compound & symmetry & functional & result \\
\hline
antifluorite Ca$_{2}$Ge & - & r2SCAN & cell volume V 369.0 Å³; number of formula units Z 4 \\
LiBPbO$_{4}$ & I-4, No. 82 & SevenNet-l3i5+D3(BJ) (machine-learned potential) & unit cell volume 165.5 Å³; number of atoms in the cell 14 \\
Sc$_{3}$SiSe$_{2}$ & C2/c, No. 15 & PET-OMat-S (machine-learned potential) & conventional cell volume (24 atoms) 494.5 Å³ \\
cubic SnSrO$_{3}$ & Pm-3m, No. 221 & MACE-MPA-0 (machine-learned potential) & unit cell volume 69.38 Å³; number of formula units Z 1 \\
AgRhTi & C2/c, No. 15 & HSE06 & cell volume 185.1 Å³; number of formula units Z 4 \\
FeCrO$_{3}$ & R3c, No. 161 & rigid-ion Morse (force field) & volume of the conventional unit cell (hexagonal axes, Z = 6) 290.0 Å³ \\
Cu$_{2}$Lu$_{2}$S$_{5}$ & P4$_{2}$/m, No. 84 & PET-OMat-S (machine-learned potential) & unit cell volume (Z = 2) 350.2 Å³ \\
Zn$_{2}$MgBa & R3m, No. 160 & PET-OMat-S (machine-learned potential) & cell volume (hexagonal axes, Z = 3) 338.3 Å³ \\
K$_{2}$CN$_{2}$ & C2/m, No. 12 & r2SCAN & conventional cell volume (10 atoms) 178.8 Å³; volume per atom 17.88 Å³ \\
Bi$_{2}$Pb$_{2}$Se$_{5}$ & P-3m1, No. 164 & vdW-DF-cx & unit cell volume 256.1 Å³; number of atoms in the cell 9 \\
2H-WS$_{2}$ & - & rev-vdW-DF2 & unit cell volume 107.9 Å³; number of formula units Z 2 \\
rock-salt TiC & Fm-3m & r2SCAN & conventional cell volume 81.04 Å³; number of formula units Z 4; volume per atom 10.13 Å³ \\
Ta$_{3}$DyS$_{6}$ & P6$_{3}$22, No. 182 & r2SCAN & cell volume V (Z = 2) 399.6 Å³ \\
Ag$_{2}$O$_{2}$F$_{3}$ & P-1, No. 2 & r2SCAN & cell volume 97.23 Å³; number of formula units Z 1 \\
SnAs4Te4 & P-3m1 & r²SCAN+rVV10 & cell volume V (9 atoms) 240.0 Å³ \\
Ni$_{4}$Hf$_{3}$Tb & Pmm2, No. 25 & r2SCAN & cell volume 134.4 Å³; number of atoms in the cell 8; volume per atom 16.80 Å³ \\
NbK$_{2}$Cl$_{2}$Br$_{4}$ & C2/m, No. 12 & r2SCAN & unit cell volume (18 atoms) 544.6 Å³ \\
Al$_{3}$B$_{4}$N$_{6}$As & R3m, No. 160 & PBEsol & conventional cell volume (hexagonal axes) 375.2 Å³; number of formula units Z 3 \\
SnMgSe$_{2}$ & R-3m, No. 166 & r2SCAN & unit cell volume (hexagonal axes, 12 atoms) 289.8 Å³; volume per atom 24.15 Å³ \\
Ga$_{2}$Au$_{2}$Na & I4/mmm, No. 139 & r2SCAN & volume of the unit cell 205.4 Å³; number of atoms in the cell 10 \\
Ca$_{2}$Ge$_{4}$Se$_{3}$S$_{3}$ & P2/m, No. 10 & LDA & cell volume 255.4 Å³; number of formula units Z 1 \\
ZrHfSi$_{2}$O$_{8}$ & P2, No. 3 & PBE & unit cell volume 137.1 Å³; number of formula units Z 1; volume per atom 11.42 Å³ \\
Ta$_{7}$W$_{3}$ & C2/m, No. 12 & r2SCAN & unit cell volume (20 atoms) 346.8 Å³; volume per atom 17.34 Å³ \\
CmCl$_{3}$ & P6$_{3}$/m, No. 176 & r2SCAN & cell volume 201.9 Å³; number of atoms in the cell 8 \\
TiWCoPt & Pmmm & HSEsol & volume of the unit cell (Z = 1) 54.35 Å³; volume per atom 13.59 Å³ \\
Al$_{4}$Y$_{3}$GdO$_{12}$ & Pm, No. 6 & PBEsol & unit cell volume (Z = 1) 203.6 Å³; volume per atom 10.18 Å³ \\
Li$_{3}$H$_{3}$P$_{2}$ & Pm, No. 6 & r2SCAN & unit cell volume 116.3 Å³; number of formula units Z 1 \\
Cu$_{5}$Ni & R32, No. 155 & r²SCAN+rVV10 & volume of the conventional unit cell (hexagonal axes, 18 atoms) 199.9 Å³ \\
Al$_{4}$InAsPSb$_{3}$ & Cm, No. 8 & PET-MAD-S 1.6+D3(BJ) (machine-learned potential) & cell volume V 530.9 Å³; number of formula units Z 2 \\
spinel Fe$_{2}$CoO$_{4}$ & - & MACE-MPA-0 (machine-learned potential) & volume of the unit cell (Z = 8) 635.7 Å³ \\
Zn$_{2}$Zr$_{3}$Mg$_{2}$ & I4/mmm, No. 139 & r2SCAN & unit cell volume 279.3 Å³; number of atoms in the cell 14 \\
LiTaO3 & C2/m & r2SCAN & volume of the unit cell 479.2 Å³; number of atoms in the cell 40 \\